Computed values

* monoclinic wolframite-type cupric tungstate: HISS (remark: not the ground state) unit cell volume 129.7 Å³, number of formula units Z 2, volume per atom 10.81 Å³
* In3O6Y in P21/m: DFT-r2SCAN unit cell volume (Z = 2) 247.8 Å³
* AlC2Nb in P63mc: DFT-PBEsol unit cell volume 102.9 Å³, number of atoms in the cell 8
* AsB4N2P in Cm: DFT-r2SCAN unit cell volume 164.3 Å³, number of formula units Z 2
* In2Pt3 in P63/mmc: DFT-PBE unit cell volume (Z = 4) 387.4 Å³
* Co4Ni in Immm: BEEF-vdW unit cell volume (Z = 2) 110.1 Å³
* NbCo3 in P63/mmc: DFT-PBE unit cell volume 95.57 Å³, number of atoms in the cell 8, volume per atom 11.95 Å³
* MgPt2Ge in P63/mmc: r2SCAN+rVV10 unit cell volume (Z = 2) 131.6 Å³, volume per atom 16.45 Å³
* InVW in P3m1: DFT (LDA) unit cell volume (3 atoms) 47.39 Å³, volume per atom 15.80 Å³
* AsCoNb4 in P4/mcc: r2SCAN+rVV10 unit cell volume 194.2 Å³, number of atoms in the cell 12
* Sc3Te2Se in P-3m1: DFT-HSE06 unit cell volume 140.5 Å³, number of formula units Z 1
* Ac2HfN2Se2 in I4/mmm: r2SCAN+rVV10 unit cell volume (14 atoms) 296.7 Å³, volume per atom 21.19 Å³
* AlAs2BGaInSb2 in Pm: r2SCANh+SOC unit cell volume (8 atoms) 193.9 Å³
* CsNaF2 in P4/mmm: r2SCAN+D3(BJ) unit cell volume 87.32 Å³, number of atoms in the cell 4
* Ag3AsO4 in R3c: MACE-MPA-0 (machine-learned potential) unit cell volume (hexagonal axes) 743.6 Å³, number of formula units Z 6, volume per atom 15.49 Å³
* InPt2Sc in P4/mmm: DFT-r2SCAN unit cell volume 70.56 Å³, number of atoms in the cell 4, volume per atom 17.64 Å³
* Al3As7Ga2In2 in R3m: DFT (LDA) unit cell volume (hexagonal axes, 42 atoms) 997.4 Å³
* Bi2HfNi4Sb2Zr2 in I-42m: DFT-r2SCAN unit cell volume (22 atoms) 453.6 Å³
* LuN2W in P-1: r2SCAN+rVV10 unit cell volume (16 atoms) 180.0 Å³
* ordered InGa0.5Al0.5O3 in R3: DFT-r2SCAN unit cell volume (hexagonal axes) 324.3 Å³, number of atoms in the cell 30
* SrVO3 in P21/m: MACE-MPA-0 (machine-learned potential) (remark: doubtful: it relaxed to a cell whose proportions differ from the given one's by over 8%) unit cell volume 166.0 Å³, number of formula units Z 2
* Nb3TiN3 in Immm: DFT (LDA) unit cell volume (Z = 2) 156.8 Å³
* Mg3S3SeZn in Pmm2: WC unit cell volume 182.6 Å³, number of formula units Z 1, volume per atom 22.83 Å³
* Cd3S4Sn in I-42m: PET-OMat-S (machine-learned potential) unit cell volume 449.9 Å³, number of atoms in the cell 16